Calculations on K3(BF4)F2 in Cmc21 with r2SCAN meta-GGA yield a conduction-band density-of-states effective mass of 0.62 m_0, a conduction-band effective DOS at room temperature of 1.2e+19 cm⁻³, a ΔE to next CB of 2.13 eV, a density of states effective mass of holes of 32 m_0, a NV (300 K) of 4.5e+21 cm⁻³ and an energy offset between the first and second valence bands of 0.00 eV.

With r2SCAN with HSE06 band edges, we obtain for F_S in tetragonal BeCd3S4 in I-42m (under the most favorable growth conditions for the defect) (remark: further charges may be stable) a formation energy at the VBM for charge state +1 of -0.14 eV and a formation energy at the VBM for charge state -1 of 3.69 eV.

With DFT-LDA, we obtain for ZrICl in P1 (Cm order) (remark: doubtful: it includes the strain energy of another functional's geometry) a ΔE vs. C2/m order of 19.49 meV/atom.

With vdW-DF2, we obtain for YTeI in P4/nmm a lowest ω_opt(Γ) (< 0 if imaginary) of -50.91 cm⁻¹.

Calculations on BaZrWO6 in P-31c with r2SCAN+SOC yield a valence-band spin splitting of 0.00 meV, a VB spin-splitting coefficient α of 0.00 eV Å, a conduction-band spin splitting of 0.00 meV and a linear spin-splitting coefficient of the conduction band of 0.00 eV Å.

With r2SCAN meta-GGA, we obtain for tetragonal Ga2In4Ca in P4/nbm a spectral extent of optical hyperbolicity of 0.00 eV and an average imaginary part of the interband relative permittivity (800–2500 nm) of 34.

With r2SCAN+D3(BJ)-ATM, we obtain for Hf2Pd3Au4 in C2/m (remark: doubtful: it includes the strain energy of another functional's geometry) a ΔEf of -0.63 eV/atom.

Calculations on Ba2SnSe3F2 in Pnma with r2SCAN+rVV10 yield an ω_max of 319 cm⁻¹, an average phonon wavenumber of 145 cm⁻¹, a TD derived from the average phonon frequency of 279 K, a largest phonon DOS gap of 43 cm⁻¹, a ZPE of 27.0 meV/atom and a heat capacity per unit mass at constant volume and 298 K of 0.284 kJ/(kg K).

With r2SCAN meta-GGA, we obtain for Tl2YPuO6 in Fm-3m an absolute value of the spin moment μS at the Pu site (SOC included) of 1.08 μB.

With a dielectric-dependent hybrid+SOC, we obtain for SrHfO3/SrxPb1−xSnO3 (x = 0.5), coherently strained to (001)-oriented SrHfO3 a valence band offset ΔEv (positive if lower in Sr0.5Pb0.5SnO3) of -0.866 eV, a computed band gap Eg of SrHfO3 of 6.437 eV and a computed band gap Eg of Sr0.5Pb0.5SnO3 of 3.229 eV.

With r2SCAN+rVV10 and PBEsol+U, we obtain for cubic MnY2Se4 in Fd-3m an ωLO,max of 249 cm⁻¹.

Calculations on the Be 1s core level of zinc-blende BeSe in F-43m (reference: beryllium, in space group 194) with r2SCAN meta-GGA yield an electron binding energy with the valence band edge Ev taken as zero of 111.99 eV, a binding energy shift ΔEB of 0.19 eV, an initial-state BE shift of -0.37 eV and a final-state relaxation component of ΔBE of 0.56 eV.

Calculations on Mn_Si in a-Si33.33O66.67 (at.%) (site average) with HSE06 hybrid DFT (remark: this method failed its lab check; a learned potential made the glass; HSE06 spreads holes too much in silica) yield a charge-state transition level (0/+1) referenced to the VBM of 1.25 eV, a charge-state transition level (0/+1) under the CBM of 6.24 eV, a charge-state transition level (-1/0) referenced to the VBM of 3.38 eV, a charge-state transition level (-1/0) under the CBM of 4.11 eV, a charge-state transition level (-2/-1) referenced to the VBM of 5.98 eV and a charge-state transition level (-2/-1) under the CBM of 1.51 eV.

Calculations on orthorhombic GaAuY in Imm2 with r2SCAN meta-GGA yield a principal EFG component Vzz at the Ga site of 5.63 ×10²¹ V/m², a (Vxx − Vyy)/Vzz at the Ga site of 0.02, an absolute value of the nuclear quadrupole coupling constant of gallium of 23.3 MHz and a position of the highest-frequency peak in the gallium NQR spectrum of 11.6 MHz.

With r2SCAN+D3, we obtain for a-Si10As21Te26.2Se42.8 (at.%) (remark: a learned potential made the glass) a computed electronic gap not counting tail states of 1.459 eV.

Calculations on orthorhombic AlYS3 in Pnma with r2SCAN meta-GGA yield an electronic dielectric constant of 6.82, an ε_ion of 12.7, a RI of 2.61, a refractive index anisotropy (Δn) of 0.056, a reflectance R (hν < Eg) of 0.199 and an electronic contribution to the polarizability of 15.1 Å³ per formula unit.

With r2SCAN+rVV10, we obtain for a-(TiO2)0.541(ZrO2)0.378(Ta2O5)0.081 (remark: a learned potential made the glass) a Cahill-Pohl minimum thermal conductivity at room temperature of 1.1 W/mK, a κ_min (Cahill-Pohl, high-T limit) of 1.3 W/mK, a longitudinal sound velocity of 5.79 km s⁻¹ and a transverse sound velocity vt of 3.03 km s⁻¹.

Calculations on Mg_Cu in monoclinic TiCu2Se3 in C2/m (Wyckoff position 4i (0.04, 0, 0.16), at the chemical potential limit that most favours the defect) with r2SCAN with HSE06 band edges (remark: further charges may be stable) yield a formation energy with the Fermi level at midgap of 0.93 eV.

With HSE06 hybrid DFT, we obtain for N_O in rhombohedral Ta4Ag2O11 in R-3c (36f site at (0.03, 0.28, 0.53)) a charge-state transition level (0/+1) referenced to the VBM of 1.23 eV and a charge-state transition level (0/+1) under the CBM of 2.90 eV.

With r2SCAN with HSE06 band edges, we obtain for v_Zn in orthorhombic Be2ZnS3 in Fdd2 (remark: further charges may be stable) a charge-state transition level (-1/+2) referenced to the VBM of 0.61 eV, a charge-state transition level (-1/+2) under the CBM of 3.49 eV, a charge-state transition level (-2/-1) referenced to the VBM of 1.60 eV and a charge-state transition level (-2/-1) under the CBM of 2.50 eV.

Calculations on Ba3Sc2WO9 in P-3m1 (at 600 K) with r2SCAN meta-GGA yield a frequency at 50% cumulative lattice thermal conductivity of 68 cm⁻¹ and a frequency at 90% cumulative lattice thermal conductivity of 316 cm⁻¹.

Calculations on rhombohedral Na3Sc2B3O9 in R-3c with HSE06 hybrid DFT yield a computed energy band gap of 5.39 eV.

With PBEsol+DMFT at 600 K with a fixed double counting, paramagnetic, we obtain for orthorhombic Tl2NiCo3Lu2 in Pmm2 (double counting: fixed, kelvin: 600) an Eg (DMFT, paramagnetic) of 0.0 eV, a correlation-induced mass enhancement calculated with DMFT of 2.50, a DMFT-calculated electronic heat capacity coefficient per f.u. of 83.8 mJ/(mol K²), a maximum single-axis long-lived local moment of the paramagnetic phase from DMFT of 0.94 μB and a largest instantaneous local magnetic moment along one axis from DMFT of 1.63 μB.

Calculations on WC-type NbN in P-6m2 (-3% uniaxial strain along [11-20], other dimensions held) with PET-OMat-S (machine-learned potential) yield a lowest ω_opt(Γ) (< 0 if imaginary) of 535.7 cm⁻¹.